formula	space group	functional	reflectance (450 nm) [%]	reflectance (550 nm) [%]	reflectance (633 nm) [%]	reflectance (650 nm) [%]
As6 La4 Rh7	Im-3m	r2SCAN meta-GGA	37	46	53	54
Au1 Ba4 In2	I4/mmm	r2SCAN meta-GGA	48	47	55	56
S1 Se5 Y6	C2/m	r2SCAN meta-GGA	25	54	66	68
CeMgTl	P-62m	r2SCAN meta-GGA	55	60	60	60
Ge7 In1 Ti4	I-4m2	r2SCAN meta-GGA	55	56	55	55
B1 Lu5 Si3	P63/mcm	r2SCAN meta-GGA	48	48	48	48
C1 N4 Ti5	Immm	r2SCAN meta-GGA	25	24	63	69
RbNaAl2Si2	P4mm	r2SCAN meta-GGA	46	40	40	41